DFT results

With r²SCAN+rVV10, we obtain for Na₇O₂I₃ (Cmmm) an energy above the convex hull of 24 meV atom⁻¹, an atomization energy per atom of 2.93 eV per atom, a mass per unit volume of 3.41 g/cm³ and a formation energy with SOC of -1.425 eV per atom.
Calculations on santite (KB₅O₆(OH)₄·2H₂O) with r²SCAN+rVV10 shifted to the HSE06 gap yield an a-axis refractive index at 589 nm of 1.50, a refractive index for 589 nm light polarised parallel to the b-axis of 1.46 and a n_c(589 nm) of 1.45. Experiment gives KB5O6(OH)4·2H2O (Aea2) a refractive index of 1.436 (santite, at 589 nm, single value given for orthorhombic crystal).
Calculations on Ca₆TeSe₅ (C2/m) with r²SCAN+rVV10 shifted to the HSE06 gap yield a long-wavelength index of refraction of 2.28, an optical permittivity ε_opt of 5.22, a refractive index at 589 nm of 2.40, a Δn (long-wavelength limit) of 0.000, a birefringence at a wavelength of 589 nm of 0.001 and an Abbe number V_d of 14.
With HSE06, we obtain for Gd₂Ge₂O₇ (P1) an optical permittivity ε_opt of 3.52, a refractive index (RI) of 1.88, a Δn of 0.033, an optical reflectivity at photon energies below E_g of 0.093 and an electronic polarisability of 15.7 Å³ per formula unit. Experiment gives Gd2Ge2O7 (phase not stated) a refractive index of 1.922.
Calculations on MgPd₂In₃ (P4̄m2) (spin-orbit: if heavy) with r²SCAN with the coupling to phonons yield a r2SCAN electronic specific heat coefficient γ, including any spin-orbit correction of 7.66 mJ/(mol K²).
Calculations on p-type carriers in YNbRh₂Sb₂ (Pmn2₁) with r²SCAN + SOC (remark: The undoped crystal's own electrons and holes change the coefficient by 10 μV/K or more up to 10¹⁸ per cm³ at 600 K and up to 10¹⁹ at 900 K, and the second set's often at heavier doping and lower temperature too. Those values hang on the gap, and on giving electrons and holes the same relaxation time. HSE06 gives these bands a gap of 1.07 eV) yield a Seebeck coefficient S at T = 300 K and doping concentration 1e+18 cm⁻³ of 514 μV K⁻¹, a Seebeck coefficient S at T = 300 K and doping concentration 1e+19 cm⁻³ of 317 μV K⁻¹, a Seebeck coefficient S at T = 300 K and doping concentration 1e+20 cm⁻³ of 131 μV K⁻¹ and a Seebeck coefficient S at T = 300 K and doping concentration 1e+21 cm⁻³ of 56 μV K⁻¹.
Calculations on Al₃PSb₂ (I4̄m2) (at a pressure of 6 GPa) with PBEsol yield a cell volume per atom of 24.0 Å³ per atom.
Calculations on Ag2InO4 (I41/a) with optB88-vdW yield an average DOS within approximately ±0.4 eV of the Fermi level of 0.475 states/eV per atom.
With r²SCAN, we obtain for a (0001)-oriented Ca₃Ni₇B₂ surface (R3̄m) (top layer half a plane of Ni, then Ca) a change in distance of the outermost Ni atoms from the slab midplane on relaxation of -0.32 Å.
With r²SCAN+U, we obtain for Co₃O₂F₄ (P2₁/c) a calculated minimum direct band gap of 1.45 eV.
With r²SCAN, we obtain for a neutral Ti vacancy (V_{Ti}) in ZrGa2-type TiAl₂ (Ti-rich) an unrelaxed defect formation energy of 2.42 eV and a variation of the total magnetic moment of 0.0 μ_B.
Calculations on Rb₂WS₄ (Pnma) with r²SCAN+rVV10 yield an average electron effective mass of 1.20 m_0.
Calculations on a randomly mixed alloy of Zn₀.₆₂₂Mg₀.₃₇₈Te (F4̄3m) with HSE06 yield a calculated E_g of 2.58 eV.
Calculations on BaAg₂SnTeS₃ (P1) with r²SCAN+rVV10 yield an average electron effective mass of 0.30 m_0.
Calculations on C on O's site in BaTi4O9 (Pmmn) (site 2b at 0.25 0.75 0.16) with HSE06 (remark: further charges may be stable) yield a (2−/4+) CTL above the VBM of 3.33 eV and a (2−/4+) CTL below the CBM of 1.11 eV.
Calculations on Pb₂Nb₂O₃(SeO₃)₄ (C2/c) with MS2 yield a ΔH_f of -1.49 eV per atom.
Calculations on WN on 3C-SiC(110) with r²SCAN yield an interfacial energy per unit area (γ_int) of -0.13 J m⁻².
Calculations on RbScO₂ (R3̄m) with r²SCAN yield a mass per unit volume of 4.60 g/cm³, an energy relative to the most stable decomposition products of -22 meV atom⁻¹ and an atomization energy per atom of 5.53 eV per atom.
With r²SCAN+rVV10 with HSE06 band edges, we obtain for interstitial Se in In2Se3 (Imm2) (in the growth that favours it most) (remark: further charges may be stable) a midgap formation energy of 0.90 eV.
Calculations on Sr₂PdH₆ (I4/mmm) with r²SCAN yield a Sr 4d PDOS at E_F (states/eV/Sr atom) of 0.082, a Pd 4d PDOS at E_F (states/eV/Pd atom) of 0.19 and a H 1s PDOS at E_F (states/eV/H atom) of 0.033.
Calculations on Bi₂SiO₅ (Cmc2₁) with HSE06 with spin-orbit coupling yield a HSE06 band-gap energy (SOC included) of 3.73 eV, a HSE06 spin splitting at the valence band maximum of 0.000 meV, a coefficient of the k-linear term in the valence-band-edge spin splitting calculated with HSE06 of 0.10 eV Å, a Rashba contribution to the spin texture at the valence band edge (HSE06) of 83 %, a fraction of the valence-band-edge spin texture along a single axis (HSE06) of 87 % and an overall proportion of VBM spin polarization along one axis from HSE06 of 87 %.
With r²SCAN+rVV10, we obtain for SrMgBi₂ (I4/mmm) an elastic shear modulus of 26.2 GPa, an elastic modulus (E) of 63.4 GPa, a ν of 0.21, a mass per unit volume of 6.98 g/cm³, a bulk modulus (K) of 34.9 GPa and an elastic anisotropy (universal index) of 0.25.
Calculations on SrBiAuSe₃ (P2₁/m) with r²SCAN+rVV10 yield a Re(ε) at 633 nm of 13 and an imaginary part of the dielectric function at 633 nm of 4.1.
With r²SCAN with HSE06 band edges, we obtain for Se on Si's site in La3AgSiSe7 (P63) (in the growth that favours it most) a ΔE_f(q = +2) with the Fermi energy at the VBM of 0.82 eV, a ΔE_f(q = +1) with the Fermi energy at the VBM of 1.03 eV, a ΔE_f(q = 0) with the Fermi energy at the VBM of 1.58 eV, a ΔE_f(q = -1) with the Fermi energy at the VBM of 3.08 eV and a ΔE_f(q = -2) with the Fermi energy at the VBM of 4.66 eV.
With r²SCAN, we obtain for a (112)-oriented SrCo₂GeN surface (Cmcm) a workfunction of 3.39 eV.
With r²SCAN+rVV10, we obtain for K₃AgSe₄ (Immm) an Ag 4d PDOS at E_F (states/eV/Ag atom) of 0.29 and a Se 4p PDOS at E_F (states/eV/Se atom) of 0.76.
Calculations on Pt₂CuIn (Cmmm) with r²SCAN yield a lowest zone-centre optic mode frequency (negative when imaginary) of 43.55 cm⁻¹.
With r²SCAN with HSE06 band edges, we obtain for interstitial Mg (Mgᵢ) in Mg₆GeO₈ (Fm3̄m) (remark: further charges may be stable) a number of unpaired electrons per defect of charge +2 of 0.00 and a number of unpaired electrons per defect of charge +1 of 1.
With HSE06, we obtain for Sr₂Ti₆O₁₁N₂ (Cm) an optical permittivity ε_opt of 5.01, a refractive index (RI) of 2.24, a Δn of 0.153, an optical reflectivity at photon energies below E_g of 0.146 and an electronic polarisability of 35.8 Å³ per formula unit.
Calculations on a film of a-ScTbO₃ on Si(001) with r²SCAN with hybrid band edges (remark: a learned potential made the glass; this method failed its lab check; 4f levels left out) yield a hole injection barrier of 2.91 eV and an internal photoemission barrier of 2.76 eV.
With HSE06+BSE, we obtain for Na3HF2 (Immm) a binding energy of the lowest Q = 0 exciton of 1.951 eV, a photon energy of the first optically allowed exciton resonance of 4.837 eV and an index of refraction n at a wavelength of 589 nm accounting for electron-hole attraction of 1.621.
Calculations on Ni₅In₃ (Cmmm) (+0.8% biaxial strain parallel to (010)) with HSE06 yield a cell volume per atom of 14.0 Å³ per atom.